| Crystal | Symmetry | Case | Theory | Result |
|---|---|---|---|---|
| beta-cadmium diphosphide | P4$_3$2$_1$2 | calcium interstitial | the study of a defect in DD-RSH-CAM (with r²SCAN's lattice and size correction) | depth of the defect donor level below the conduction band edge (DD-RSH-CAM functional) 0.44 eV; min(E$_T$ − E$_V$, E$_C$ − E$_T$) for the deepest defect level in DD-RSH-CAM 0.44 eV |
| ZnBe$_2$Se$_3$ | Cc | hydrogen interstitial | the study of a defect in DD-RSH-CAM (with r²SCAN's lattice and size correction) | depth of the defect donor level below the conduction band edge (DD-RSH-CAM functional) 1.99 eV; defect acceptor ionization energy E$_A$ − E$_V$ from DD-RSH-CAM 1.96 eV; min(E$_T$ − E$_V$, E$_C$ − E$_T$) for the deepest defect level in DD-RSH-CAM 1.96 eV; DD-RSH-CAM defect formation energy of the +1 hydrogen interstitial at the valence band edge (relative to gaseous H$_2$) 0.62 eV |